First-principles data

When Ni3Sn-type lanthanum trialuminide (space group P6₃/mmc) is calculated with revTPSS, the cell volume V (8 atoms) is 174.6 Å³.
We ran r2SCAN on La2ZnGe6 (space group Amm2) and found that its cell volume V (Z = 2) is 397.8 Å³.